{"compound": "monoclinic K₃LiV₂F₉", "space_group": "C2/m", "method": "r2SCAN+U", "dNN(V–F) [Å]": 1.95, "dNN(Li–F) [Å]": 2.05, "dNN(K–F) [Å]": 2.77}
{"compound": "monoclinic Fr₂Te₂Se₃", "space_group": "C2/m", "method": "r2SCAN+rVV10", "g(EF) [per eV per atom]": 0.072}
{"compound": "monoclinic SrTbF₅", "space_group": "P2₁/c", "method": "HSE06", "remark": "4f levels left out", "calculated energy band gap [eV]": 9.2}
{"compound": "tetragonal Mg₂RuF₆", "space_group": "P4₂/mnm", "system": "neutral Ru vacancy (VRu), Ru-rich", "method": "r2SCAN", "E_f [eV]": -1.9}
{"compound": "rhombohedral Sc₄C₂O", "space_group": "R-3m", "method": "r2SCAN", "carbon electric field gradient (Vzz) [×10²¹ V/m²]": 0.46, "EFG asymmetry parameter η at the C site": 0.00, "oxygen electric field gradient (Vzz) [×10²¹ V/m²]": -1.55, "EFG asymmetry parameter η at the O site": 0.00, "magnitude of e²qQ/h at the O site [MHz]": 0.958, "highest nuclear quadrupole resonance frequency of oxygen [MHz]": 0.287}
{"compound": "SrIn2O4", "space_group": "Pnma", "method": "r2SCAN", "me*[010] [m₀]": 0.25, "effective electron mass in the a direction [m₀]": 0.28, "electron effective mass me* along the c direction [m₀]": 0.30}
{"compound": "tetragonal Li₁₀Zn₄O₉", "space_group": "P4₂/nmc", "method": "r2SCAN shifted to the HSE06 gap", "refractive index extrapolated to infinite wavelength": 1.74, "electronic dielectric constant": 3.04, "optical constant n at 589 nm": 1.77, "long-wavelength refractive-index anisotropy": 0.020, "589 nm birefringence": 0.021, "Abbe number Vd": 33}
{"compound": "Ca2NiPt4Sn3", "space_group": "P-4m2", "method": "r2SCAN", "calcium electric field gradient (Vzz) [×10²¹ V/m²]": 2.44, "EFG asymmetry parameter η at the Ca site": 0.05, "magnitude of e²qQ/h at the Ca site [MHz]": 2.41, "highest nuclear quadrupole resonance frequency of calcium [MHz]": 0.516, "nickel electric field gradient (Vzz) [×10²¹ V/m²]": -3.60, "EFG asymmetry parameter η at the Ni site": 0.00}
{"compound": "monoclinic Cd(NH₃)₂S", "space_group": "C2/c", "method": "r2SCAN+rVV10", "dNN(N–H) [Å]": 1.01, "dNN(Cd–N) [Å]": 2.32, "dNN(H–S) [Å]": 2.44}
{"compound": "WOF3", "system": "sheet", "method": "HSE03", "density of states within about 0.4 eV of the Fermi energy [states/eV per atom]": 0.460}
{"compound": "orthorhombic Ca₃Au(100) surface", "space_group": "Pnma", "system": "Ca-terminated, with Au beneath", "method": "r2SCAN", "change in distance of the outermost Ca atoms from the slab midplane on relaxation [Å]": -0.08}
{"compound": "monoclinic Ti₅Nb₂", "space_group": "C2/c", "method": "r2SCAN", "remark": "the magnetic order is undecided", "highest magnetic moment on any atom [μ_B]": 0.35, "μ0M [T]": 0.00, "Fermi-level spin polarization magnitude [%]": 0.00, "energy by which FM order is favored over the best competing order [meV per magnetic atom]": -1}
{"compound": "monoclinic RhSbP", "space_group": "P2₁/c", "method": "r2SCAN", "hole effective mass at 3° from [10−1] [m₀]": 0.25, "hole mass along the b-axis [m₀]": 0.29, "hole effective mass at 3° from [101] [m₀]": 0.65}
{"compound": "tetragonal Li₄PoTe", "space_group": "P4/mmm", "method": "r2SCAN", "average volume per atom [Å^3/atom]": 24}
{"compound": "triclinic C₂₆H₁₆CuN₄O₄", "space_group": "P-1", "method": "r2SCAN+rVV10", "net spin moment [μB/atom]": 0.0}
{"compound": "Ca3Cu3Si", "space_group": "C2/m", "method": "r2SCAN", "reflectivity for light of wavelength 450 nm [%]": 49, "reflectivity for light of wavelength 550 nm [%]": 57, "reflectivity for light of wavelength 633 nm [%]": 62, "reflectivity for light of wavelength 650 nm [%]": 63}
{"compound": "monoclinic Ca₂MgGa₂", "space_group": "C2/m", "method": "r2SCAN", "spectral width of the indefinite-permittivity range [eV]": 0.00, "⟨ε2^inter⟩ (800–2500 nm)": 26}
{"compound": "C20H14N2O2", "space_group": "P-1", "system": "self-trapped electron", "method": "r2SCAN+rVV10", "remark": "no self-trapped carrier was found", "polaron self-trapping energy [eV]": 0.00}
{"compound": "zinc-blende gallium arsenide", "system": "migration of the Ar interstitial, q = 0", "method": "r2SCAN", "ΔEm for three-dimensional migration [eV]": 1.03}
{"compound": "tetragonal WNi₃Pt₁₂", "space_group": "P4/mmm", "method": "r2SCAN", "dNN(Ni–Pt) [Å]": 2.70, "Pt–Pt nearest-neighbor distance [Å]": 2.72, "dNN(W–Pt) [Å]": 2.74}
{"compound": "tetragonal Sr₂CoO₂Cl₂", "space_group": "I4/mmm", "method": "r2SCAN+U", "cv at 298 K [J/g·K]": 0.465}
{"compound": "orthorhombic La₃CoO₆", "space_group": "Cmc2₁", "method": "r2SCAN+U shifted to the HSE06 gap", "refractive index n along [100] at λ = 589 nm": 2.01, "n (E ∥ b, λ = 589 nm)": 2.07, "refractive index nc at 589 nm": 2.11}
{"compound": "monoclinic KHClI", "space_group": "Pm", "system": "neutral H vacancy (VH), cell size N_atoms = 32", "method": "CAM-B3LYP", "remark": "doubtful", "calculated largest spacing between adjacent energy levels near the Fermi level [eV]": 4.837}
{"compound": "Cu2In2SeS3", "space_group": "C2", "system": "at 300 K", "method": "r2SCAN", "frequency below which phonons contribute 50% of κL [1/cm]": 29, "frequency below which phonons contribute 90% of κL [1/cm]": 56}
{"compound": "tetragonal WMo₂O₆(001) surface", "space_group": "P4₂/mnm", "system": "Mo-terminated, with 2 O beneath, from the bulk band edges", "method": "r2SCAN+U", "E_vac − E_VBM [eV]": 3.7}
{"compound": "orthorhombic CaEuV₂O₆", "space_group": "Pmn2₁", "method": "r2SCAN+U", "net spin moment [μB/atom]": 0.7}
{"compound": "orthorhombic Ga₄As₂S₃", "space_group": "Cmc2₁", "method": "r2SCAN+rVV10", "average volume per atom [Å^3/atom]": 22}
{"compound": "tetragonal HoB₂C₂", "space_group": "P4/mbm", "system": "conduction-band electrons", "method": "HSE06", "(S²σ/τ)_max at T = 300 K [×10¹⁰ W/(m K² s)]": 1.4, "(S²σ/τ)_max at T = 600 K [×10¹⁰ W/(m K² s)]": 5.2, "(S²σ/τ)_max at T = 900 K [×10¹⁰ W/(m K² s)]": 9.2}
{"compound": "orthorhombic NbCrP₃", "space_group": "Cmc2₁", "method": "r2SCAN+rVV10", "net spin moment [μB/atom]": 0.0}
{"compound": "tetragonal Cu₄CrS₄", "space_group": "I-42m", "method": "r2SCAN", "relative change in magnetic moment per unit volumetric strain, (dM/M)/(dV/V)": 0.78, "bulk modulus −V(∂P/∂V) [GPa]": 81.6}
{"compound": "B8O", "space_group": "Pm", "method": "r2SCAN", "elastic stiffness C44 [GPa]": 213, "elastic stiffness C55 [GPa]": 230, "elastic stiffness C66 [GPa]": 163, "elastic stiffness C15 [GPa]": -5.1, "elastic stiffness C25 [GPa]": -21.0, "elastic stiffness C35 [GPa]": -1.0}
{"compound": "monoclinic Bi₃SbS₆", "space_group": "P2₁/m", "method": "r2SCAN+rVV10", "formation enthalpy [eV per atom]": -0.4}